Computed values

hybrid DFT (HSE06) run on Sr4CaCdN2Bi2 [P4/mmm], 2 + 2 superlattice finished: calculated band gap = 0.00 eV
DFT (r2SCAN) run on GaInSr2O5 [Cmc21] finished: spontaneous polarisation = 42.6 μC/cm², switching barrier upper bound = 99.0 meV/atom, polar well depth upper bound = 99.0 meV/atom, ideal switching field upper bound = 43.8 MV/cm, non-polar reference's energy above the crystal = 99.0 meV/atom
r2SCAN+U shifted to the HSE06 gap run on ScFeF5 [P21/c] finished: refractive index at long wavelengths = 1.49, electronic permittivity = 2.22, refractive index at 589 nm = 1.50, birefringence at long wavelengths = 0.025, birefringence at 589 nm = 0.027, Abbe number = 59
DFT (r2SCAN) run on Al3PtY3 [C2/m] finished: width of hyperbolic range = 0.00 eV, mean interband ε2 from 800 to 2500 nm = 36